formula; symmetry; theory; result
CsCaYCl₆; P312; r2SCAN+rVV10; "Vzz(Cs) -2.30 ×10²¹ V/m²; ηQ(Cs) 0.00; Cs NQCC (absolute value) 0.190 MHz; highest NQR transition frequency for Cs 0.041 MHz; Vzz(Ca) 0.175 ×10²¹ V/m²; ηQ(Ca) 0.00"
BaIr2Si9; C2/c; r2SCAN; "Vzz(Ba) -0.40 ×10²¹ V/m²; Ba NQCC (absolute value) 2.28 MHz; highest NQR transition frequency for Ba 1.14 MHz"
BaAg₄Sb₂; P4₂/mnm; r2SCAN; "Vzz(Ba) -4.58 ×10²¹ V/m²; ηQ(Ba) 0.38; Ba NQCC (absolute value) 26.1 MHz; highest NQR transition frequency for Ba 13.4 MHz; Vzz(Ag) 4.13 ×10²¹ V/m²; ηQ(Ag) 0.14"
Sc₃AuCN; P3̄m1; r2SCAN; "Vzz(C) 0.87 ×10²¹ V/m²; ηQ(C) 0.00; Vzz(N) 0.07 ×10²¹ V/m²; ηQ(N) 0.00; N NQCC (absolute value) 0.033 MHz; highest NQR transition frequency for N 0.025 MHz"
Rb₂GeSe₃; P1̄; r2SCAN+rVV10; "Vzz(Ge) -7.98 ×10²¹ V/m²; ηQ(Ge) 0.79; Ge NQCC (absolute value) 37.8 MHz; highest NQR transition frequency for Ge 5.97 MHz"
TbTaO₄ (terbium tantalate); C2/c; r2SCAN; "Vzz(Ta) -25.9 ×10²¹ V/m²; ηQ(Ta) 0.20; Ta NQCC (absolute value) 1985 MHz; highest NQR transition frequency for Ta 424 MHz"
C5H5AgClN3O3; P21212; r2SCAN+rVV10; "Vzz(Ag) -12.0 ×10²¹ V/m²; ηQ(Ag) 0.58; Vzz(Cl) 33.6 ×10²¹ V/m²; ηQ(Cl) 0.16; Cl NQCC (absolute value) 66.4 MHz; highest NQR transition frequency for Cl 33.4 MHz"
Ba₂SmOsO₆; Fm3̄m; r2SCAN; "Vzz(Ba) 0.148 ×10²¹ V/m²; ηQ(Ba) 0.00; Ba NQCC (absolute value) 0.844 MHz; highest NQR transition frequency for Ba 0.422 MHz; Vzz(O) 4.41 ×10²¹ V/m²; ηQ(O) 0.05"
MgV₃O₇; Pnma; r2SCAN+U; "Vzz(Mg) 1.89 ×10²¹ V/m²; ηQ(Mg) 0.24; Mg NQCC (absolute value) 9.11 MHz; highest NQR transition frequency for Mg 2.70 MHz"
La2Ir4Ge3As; P-4m2; r2SCAN; "Vzz(La) -3.01 ×10²¹ V/m²; ηQ(La) 0.94; La NQCC (absolute value) 15.0 MHz; highest NQR transition frequency for La 2.90 MHz; Vzz(As) -6.08 ×10²¹ V/m²; ηQ(As) 0.00"
Ni4GeSi3; P21/m; r2SCAN; "Vzz(Ge) -5.32 ×10²¹ V/m²; ηQ(Ge) 0.94; Ge NQCC (absolute value) 25.2 MHz; highest NQR transition frequency for Ge 3.89 MHz"
Hf₆MoSb₂; P6̄2m; r2SCAN; "Vzz(Mo) 5.03 ×10²¹ V/m²; ηQ(Mo) 0.00; Mo NQCC (absolute value) 2.68 MHz; highest NQR transition frequency for Mo 0.803 MHz; Vzz(Sb) -1.43 ×10²¹ V/m²; ηQ(Sb) 0.00"
Li₂AgAuI₄; I4̄2m; r2SCAN+rVV10; "Vzz(Li) 0.015 ×10²¹ V/m²; ηQ(Li) 0.00; Li NQCC (absolute value) 0.015 MHz; highest NQR transition frequency for Li 0.007 MHz; Vzz(Ag) 0.185 ×10²¹ V/m²; ηQ(Ag) 0.00"
TaMnRuPt; Pmmm; r2SCAN; "Vzz(Ta) 5.03 ×10²¹ V/m²; Ta NQCC (absolute value) 385 MHz; highest NQR transition frequency for Ta 81.4 MHz; Vzz(Mn) 0.49 ×10²¹ V/m²"
ZnScGaO₄; Imma; r2SCAN; "Vzz(Zn) -0.51 ×10²¹ V/m²; ηQ(Zn) 0.03; Zn NQCC (absolute value) 1.50 MHz; highest NQR transition frequency for Zn 0.450 MHz; Vzz(Sc) -2.28 ×10²¹ V/m²; ηQ(Sc) 0.88"
La₅RuZn₂; Pbam; r2SCAN; "Vzz(Ru) 16.2 ×10²¹ V/m²; ηQ(Ru) 0.53; Ru NQCC (absolute value) 181 MHz; highest NQR transition frequency for Ru 51.6 MHz; Vzz(Zn) 3.57 ×10²¹ V/m²; ηQ(Zn) 0.27"
Cs₂NiO₂; I4/mmm; r2SCAN+U+rVV10; "Vzz(Cs) 7.13 ×10²¹ V/m²; ηQ(Cs) 0.01; Cs NQCC (absolute value) 0.591 MHz; highest NQR transition frequency for Cs 0.127 MHz; Vzz(Ni) 0.25 ×10²¹ V/m²; ηQ(Ni) 0.02"
RbZn₂MnCl₈; P1̄; r2SCAN+U+rVV10; "Vzz(Rb) 3.18 ×10²¹ V/m²; ηQ(Rb) 0.15; Rb NQCC (absolute value) 10.3 MHz; highest NQR transition frequency for Rb 5.15 MHz; Vzz(Zn) -4.68 ×10²¹ V/m²; ηQ(Zn) 0.51"
MgZnGa5; P4/mmm; r2SCAN; "Vzz(Mg) 0.36 ×10²¹ V/m²; ηQ(Mg) 0.00; Mg NQCC (absolute value) 1.74 MHz; highest NQR transition frequency for Mg 0.523 MHz"
Sc₄AgAl; C2/m; r2SCAN; "Vzz(Ag) 4.05 ×10²¹ V/m²; ηQ(Ag) 0.71; Vzz(Al) 0.55 ×10²¹ V/m²; ηQ(Al) 0.98; Al NQCC (absolute value) 1.93 MHz; highest NQR transition frequency for Al 0.513 MHz"
TaSeAt; F4̄3m; r2SCAN+rVV10; "Vzz(Ta) 5.07 ×10²¹ V/m²; ηQ(Ta) 0.38; Ta NQCC (absolute value) 389 MHz; highest NQR transition frequency for Ta 82.1 MHz; Vzz(Se) 2.26 ×10²¹ V/m²; ηQ(Se) 0.15"
BaLaSb2Te6; P21/c; r2SCAN+rVV10; "Vzz(Ba) 4.61 ×10²¹ V/m²; ηQ(Ba) 0.42; Ba NQCC (absolute value) 26.3 MHz; highest NQR transition frequency for Ba 13.5 MHz; Vzz(La) -3.35 ×10²¹ V/m²; ηQ(La) 0.73"
LiPbRhF₆; P3̄1c; r2SCAN; "Vzz(Li) -0.02 ×10²¹ V/m²; ηQ(Li) 0.00; Li NQCC (absolute value) 0.019 MHz; highest NQR transition frequency for Li 0.010 MHz; Vzz(Pb) -10.1 ×10²¹ V/m²; ηQ(Pb) 0.00"
V₆IrAl; Amm2; r2SCAN; "Vzz(Al) 0.62 ×10²¹ V/m²; ηQ(Al) 0.69; Al NQCC (absolute value) 2.19 MHz; highest NQR transition frequency for Al 0.610 MHz"
Ti₃CO; C2/c; r2SCAN; "Vzz(C) -0.24 ×10²¹ V/m²; ηQ(C) 0.24"
K₆PbO₅; I4mm; r2SCAN; "Vzz(Pb) 1.80 ×10²¹ V/m²; ηQ(Pb) 0.00"
Cs₃Pu₄Br₁₂; Im3̄; r2SCAN+U; "Vzz(Cs) 3.56 ×10²¹ V/m²; ηQ(Cs) 0.96; Cs NQCC (absolute value) 0.296 MHz; highest NQR transition frequency for Cs 0.057 MHz; Vzz(Br) 9.99 ×10²¹ V/m²; ηQ(Br) 0.15"
CuCoCrO₄; P4₁22; r2SCAN+U; "Vzz(Cu) -20.4 ×10²¹ V/m²; ηQ(Cu) 0.01; Cu NQCC (absolute value) 108 MHz; highest NQR transition frequency for Cu 54.2 MHz; Vzz(Co) 1.13 ×10²¹ V/m²; ηQ(Co) 0.29"
GdTaC₂; R3̄m; r2SCAN; "Vzz(Gd) -6.66 ×10²¹ V/m²; ηQ(Gd) 0.00; Gd NQCC (absolute value) 205 MHz; highest NQR transition frequency for Gd 102 MHz; Vzz(Ta) -7.69 ×10²¹ V/m²; ηQ(Ta) 0.00"
Sm₂PdGa₁₂; P4/nbm; r2SCAN; "Vzz(Pd) 1.48 ×10²¹ V/m²; ηQ(Pd) 0.00; Pd NQCC (absolute value) 23.7 MHz; highest NQR transition frequency for Pd 7.10 MHz"
TlAlBr₄; P2/c; r2SCAN+rVV10; "Vzz(Al) -0.32 ×10²¹ V/m²; ηQ(Al) 0.24; Al NQCC (absolute value) 1.12 MHz; highest NQR transition frequency for Al 0.333 MHz"
Li₃GaSiO₅; Pna2₁; r2SCAN; "Vzz(Ga) -3.11 ×10²¹ V/m²; ηQ(Ga) 0.43; Ga NQCC (absolute value) 12.8 MHz; highest NQR transition frequency for Ga 6.61 MHz; Vzz(Si) -3.49 ×10²¹ V/m²; ηQ(Si) 0.86"